Computed values

Hf$_{5}$Ir$_{3}$ in P6$_{3}$/mcm by LDA => N(E) within ~0.4 eV of E$_{F}$ 0.864 states/eV per atom
CaCu2In5 in Immm by r²SCAN => elastic stiffness constant C$_{44}$ 31.4 GPa, elastic stiffness constant C$_{55}$ 22.4 GPa, elastic stiffness constant C$_{66}$ 31.2 GPa
ErNi2P2 in I4/mmm by r²SCAN => unscreened Drude plasma energy 4.29 eV, lowest of the three principal unscreened plasma energies 4.08 eV, energy of the lowest plasmon mode 18.93 eV, solar absorptance of an opaque sample 48 %, luminous transmittance T$_{lum}$ for a 10 nm thin film 34 %, width of the hyperbolic region 0.00 eV
KScMo$_{2}$O$_{8}$ in P$\bar{3}$m1 by r²SCAN => wavenumber of the highest-lying longitudinal polar phonon 976 cm-1
C$_{16}$H$_{6}$O$_{10}$Ti$_{2}$ in I4$_{1}$22, evaluated at temperature T = 300 K by r²SCAN+rVV10 => lattice thermal conductivity (κ$_{l}$) along [100] 0.67 W/m-K, phonon thermal conductivity along b 0.67 W/m-K
BiMgO(AsO$_{4}$) in P$\bar{1}$, evaluated at temperature T = 300 K by r²SCAN => lattice thermal conductivity 4.4 W/m-K, lattice thermal conductivity κ$_{l}$ in the absence of isotopic disorder 4.4 W/m-K, lattice thermal conductivity of a polycrystal with 100 nm grains 2.8 W/m-K, lattice thermal diffusivity α$_{L}$ 1.9 mm²/s, volumetric heat capacity at constant volume 2.34 MJ/(m³ K), heat-capacity-weighted phonon–phonon linewidth in per cent of frequency 2.1
Si in I-43m by r²SCAN => elastic stiffness constant C$_{11}$ 159 GPa, elastic stiffness constant C$_{12}$ 50.1 GPa, elastic stiffness constant C$_{44}$ 49.6 GPa
Ba$_{2}$Ru$_{3}$O$_{10}$ in C2/m by r²SCAN => DOS at the Fermi level 0.32 per eV per atom
AlB$_{2}$N$_{3}$ in Cm, +2% equibiaxial strain in (001), other strain components zero by HSE06+BSE => n at 589 nm including e–h interaction 2.336
CaNpZrO$_{6}$ in P$\bar{3}$1c by r²SCAN+U => distance to the convex hull 88 meV per atom, density 5.91 g cm⁻³
Ba$_{2}$YFe$_{3}$O$_{8}$ in P4/mmm by r²SCAN+U => calculated E$_{g}$^dir 1.72 eV, calculated E$_{g}$ (with SOC) 1.48 eV
Cu$_{2}$ZnGeTe$_{3}$S in Cm, vanadium-on-Zn substitution by r²SCAN+rVV10 with HSE06 band edges => (0/+) thermodynamic transition level above the valence band edge 0.27 eV, (0/+) thermodynamic transition level below the conduction band edge 0.22 eV
Pd$_{14}$CuAg in Amm2 by r²SCAN => palladium 4d density of states at the Fermi energy per eV per palladium atom 1.10, copper 3d density of states at the Fermi energy per eV per copper atom 0.28, silver 4d density of states at the Fermi energy per eV per silver atom 0.12
O1-NiO2 in P-3m1, F on O's site, in equilibrium with the phases into which the crystal would decompose by r²SCAN+rVV10 with HSE06 band edges => formation energy E$_{f}$ of the defect with charge +1 for a Fermi level at the top of the valence band -0.33 eV, formation energy E$_{f}$ of the defect with charge 0 for a Fermi level at the top of the valence band 1.14 eV, formation energy E$_{f}$ of the defect with charge -1 for a Fermi level at the top of the valence band 3.04 eV
Co2Sb3Te in Pm by r²SCAN => cobalt 3d density of states at the Fermi energy per eV per cobalt atom 0.27, antimony 5s density of states at the Fermi energy per eV per antimony atom 0.013, antimony 5p density of states at the Fermi energy per eV per antimony atom 0.19, tellurium 5s density of states at the Fermi energy per eV per tellurium atom 0.008, tellurium 5p density of states at the Fermi energy per eV per tellurium atom 0.21
CuCdAs in P63mc by PET-MAD-S 1.6 (machine-learned potential) => heat of formation 0.0 eV per atom